[HSE06] NiO(OH) [#8]: calculated band gap = 1.67 eV [observed: NiO(OH) (phase not stated): optical gap = 1.75 eV (approximate, n-type, charged electrode material, optical absorption)]
[HSE06] Ni₅MnSe₈ [#216]: calculated band gap = 0.00 eV
[HSE06] C₆H₄ClIO [#14]: calculated band gap = 4.29 eV
[PBEsol+D3] Cd₄HgSTe₄ [#160] (remark: doubtful: the gap is so narrow that the bands may be crossed or inverted): calculated band gap = 0.02 eV